Simulation summary

crystal & space group & case & method & remark & result \\
\hline
monoclinic O$_2$Zr & #14 & Sc–Ti defect pair (Sc$_\text{Zr}$–Ti$_\text{Zr}$) & r2SCAN meta-GGA & - & binding energy E$_b$ for Sc$_\text{Zr}^{-1}$ + Ti$_\text{Zr}^{0}$ -> (Sc$_\text{Zr}$–Ti$_\text{Zr}$)$^{-1}$ (positive = bound) 0.09 eV; binding energy E$_b$ for Sc$_\text{Zr}^{-1}$ + Ti$_\text{Zr}^{-1}$ -> (Sc$_\text{Zr}$–Ti$_\text{Zr}$)$^{-2}$ (positive = bound) -0.16 eV \\
cuprite (Cu$_2$O) & - & Cl–Na defect pair (Cl$_\text{O}$–Na$_\text{Cu}$) & HSE06 hybrid DFT & - & binding energy E$_b$ for Cl$_\text{O}^{+1}$ + Na$_\text{Cu}^{0}$ -> (Cl$_\text{O}$–Na$_\text{Cu}$)$^{+1}$ (positive = bound) 0.28 eV \\
3C-GaP & - & vacancy–vacancy defect pair (V$_\text{Ga}$–V$_\text{P}$) & r2SCAN meta-GGA & v_Ga can rearrange into a lower defect; v_P can rearrange into a lower defect & binding energy E$_b$ for V$_\text{Ga}^{0}$ + V$_\text{P}^{+2}$ -> (V$_\text{Ga}$–V$_\text{P}$)$^{+2}$ (positive = bound) 2.03 eV; binding energy E$_b$ for V$_\text{Ga}^{0}$ + V$_\text{P}^{+1}$ -> (V$_\text{Ga}$–V$_\text{P}$)$^{+1}$ (positive = bound) 1.98 eV; binding energy E$_b$ for V$_\text{Ga}^{-1}$ + V$_\text{P}^{+1}$ -> (V$_\text{Ga}$–V$_\text{P}$)$^{0}$ (positive = bound) 2.17 eV; binding energy E$_b$ for V$_\text{Ga}^{-3}$ + V$_\text{P}^{+1}$ -> (V$_\text{Ga}$–V$_\text{P}$)$^{-2}$ (positive = bound) 2.29 eV; binding energy E$_b$ for V$_\text{Ga}^{-2}$ + V$_\text{P}^{-1}$ -> (V$_\text{Ga}$–V$_\text{P}$)$^{-3}$ (positive = bound) 1.48 eV \\
orthorhombic N$_2$OSi$_2$ & #36 & P–H defect pair (P$_\text{Si}$–H$_\text{i}$) & r2SCAN meta-GGA & some electrons of P_Si–H_i(-4) may be the host's own; P_Si–H_i(-4) may not be converged; the host may rearrange around P_Si–H_i(-4); some electrons of P_Si(-3) may be the host's own & binding energy E$_b$ for P$_\text{Si}^{-3}$ + H$_\text{i}^{-1}$ -> (P$_\text{Si}$–H$_\text{i}$)$^{-4}$ (positive = bound) -0.27 eV \\
θ-Al$_2$O$_3$ & - & F–Hf defect pair (F$_\text{O}$–Hf$_\text{Al}$) & r2SCAN meta-GGA & - & binding energy E$_b$ for F$_\text{O}^{+1}$ + Hf$_\text{Al}^{+1}$ -> (F$_\text{O}$–Hf$_\text{Al}$)$^{+2}$ (positive = bound) -0.93 eV; binding energy E$_b$ for F$_\text{O}^{+1}$ + Hf$_\text{Al}^{-1}$ -> (F$_\text{O}$–Hf$_\text{Al}$)$^{0}$ (positive = bound) 0.93 eV; binding energy E$_b$ for F$_\text{O}^{0}$ + Hf$_\text{Al}^{-1}$ -> (F$_\text{O}$–Hf$_\text{Al}$)$^{-1}$ (positive = bound) 1.90 eV; binding energy E$_b$ for F$_\text{O}^{-1}$ + Hf$_\text{Al}^{-1}$ -> (F$_\text{O}$–Hf$_\text{Al}$)$^{-2}$ (positive = bound) 1.72 eV \\
alpha-quartz SiO2 & P3221 & C on Si's site next to Mg on Si's site & PBE0 & C_Si–Mg_Si can rearrange into a lower defect & binding energy E$_b$ for C$_\text{Si}^{0}$ + Mg$_\text{Si}^{-1}$ -> (C$_\text{Si}$–Mg$_\text{Si}$)$^{-1}$ (positive = bound) 1.18 eV; binding energy E$_b$ for C$_\text{Si}^{0}$ + Mg$_\text{Si}^{-2}$ -> (C$_\text{Si}$–Mg$_\text{Si}$)$^{-2}$ (positive = bound) 0.89 eV \\
monoclinic HfO$_2$ & #14 & F–vacancy defect pair (F$_\text{O}$–V$_\text{Hf}$) & PBE0 & the host may rearrange around F_O–v_Hf(0); the host may rearrange around v_Hf(-1) & binding energy E$_b$ for F$_\text{O}^{+1}$ + V$_\text{Hf}^{-1}$ -> (F$_\text{O}$–V$_\text{Hf}$)$^{0}$ (positive = bound) 1.05 eV \\
zinc blende InP & #216 & Be–vacancy defect pair (Be$_\text{In}$–V$_\text{P}$) & HSE06 hybrid DFT & - & binding energy E$_b$ for E$_F$ at the VBM (positive = bound) 1.25 eV; binding energy E$_b$ for E$_F$ at midgap (positive = bound) 0.72 eV; binding energy E$_b$ for E$_F$ at the CBM (positive = bound) 0.18 eV; binding energy E$_b$ for neutral defects (positive = bound) 1.94 eV \\
wurtzite GaN & P63mc & C on N's site next to Mn on Ga's site & HSE06 hybrid DFT & - & binding energy E$_b$ for C$_\text{N}^{0}$ + Mn$_\text{Ga}^{+1}$ -> (C$_\text{N}$–Mn$_\text{Ga}$)$^{+1}$ (positive = bound) 1.70 eV; binding energy E$_b$ for C$_\text{N}^{-1}$ + Mn$_\text{Ga}^{+1}$ -> (C$_\text{N}$–Mn$_\text{Ga}$)$^{0}$ (positive = bound) 1.27 eV; binding energy E$_b$ for C$_\text{N}^{-1}$ + Mn$_\text{Ga}^{0}$ -> (C$_\text{N}$–Mn$_\text{Ga}$)$^{-1}$ (positive = bound) 0.48 eV; binding energy E$_b$ for C$_\text{N}^{-1}$ + Mn$_\text{Ga}^{-1}$ -> (C$_\text{N}$–Mn$_\text{Ga}$)$^{-2}$ (positive = bound) -0.96 eV \\
zinc-blende SiGe & F-43m & C on Si's site next to interstitial F, an ordered alloy & HSE06 hybrid DFT & C_Si–F_i(+1) can rearrange into a lower defect; C_Si(0) can rearrange into a lower defect; F_i can rearrange into a lower defect & binding energy E$_b$ for E$_F$ at midgap (positive = bound) -0.01 eV \\
wurtzite OZn & #186 & Si–Sn defect pair (Si$_\text{Zn}$–Sn$_\text{Zn}$) & HSE06 hybrid DFT & Si_Zn–Sn_Zn(+4) may not be converged & binding energy E$_b$ for E$_F$ at the VBM (positive = bound) -1.57 eV; binding energy E$_b$ for E$_F$ at midgap (positive = bound) -1.57 eV \\
CuAu-type As$_2$GaIn & - & Si–vacancy defect pair (Si$_\text{Ga}$–V$_\text{In}$), an ordered alloy & HSE06 hybrid DFT & Si_Ga–v_In(-1) can rearrange into a lower defect; Si_Ga–v_In can rearrange into a lower defect; v_In can rearrange into a lower defect & binding energy E$_b$ for Si$_\text{Ga}^{+1}$ + V$_\text{In}^{-2}$ -> (Si$_\text{Ga}$–V$_\text{In}$)$^{-1}$ (positive = bound) 0.66 eV \\
diamond cubic Si & - & Ga–F defect pair (Ga$_\text{Si}$–F$_\text{i}$) & r2SCAN meta-GGA & - & binding energy E$_b$ for Ga$_\text{Si}^{-1}$ + F$_\text{i}^{+1}$ -> (Ga$_\text{Si}$–F$_\text{i}$)$^{0}$ (positive = bound) 0.85 eV \\
bixbyite In2O3 & Ia-3 & Hf on In's site next to Mo on In's site & r2SCAN meta-GGA & - & binding energy E$_b$ for Hf$_\text{In}^{+1}$ + Mo$_\text{In}^{+2}$ -> (Hf$_\text{In}$–Mo$_\text{In}$)$^{+3}$ (positive = bound) -0.64 eV; binding energy E$_b$ for Hf$_\text{In}^{+1}$ + Mo$_\text{In}^{+1}$ -> (Hf$_\text{In}$–Mo$_\text{In}$)$^{+2}$ (positive = bound) -0.31 eV \\
wurtzite BeO & P63mc & vacancy of Be next to a vacancy of Be & r2SCAN meta-GGA & v_Be–v_Be can rearrange into a lower defect & binding energy E$_b$ for V$_\text{Be}^{0}$ + V$_\text{Be}^{0}$ -> (V$_\text{Be}$–V$_\text{Be}$)$^{0}$ (positive = bound) 0.41 eV; binding energy E$_b$ for V$_\text{Be}^{-1}$ + V$_\text{Be}^{0}$ -> (V$_\text{Be}$–V$_\text{Be}$)$^{-1}$ (positive = bound) 0.46 eV; binding energy E$_b$ for V$_\text{Be}^{-1}$ + V$_\text{Be}^{-1}$ -> (V$_\text{Be}$–V$_\text{Be}$)$^{-2}$ (positive = bound) -0.14 eV \\
beta-Ga2O3 & C2/m & S on O's site next to interstitial Ga & r2SCAN meta-GGA & S_O–Ga_i(+3) may not be converged & binding energy E$_b$ for S$_\text{O}^{0}$ + Ga$_\text{i}^{+3}$ -> (S$_\text{O}$–Ga$_\text{i}$)$^{+3}$ (positive = bound) 0.36 eV \\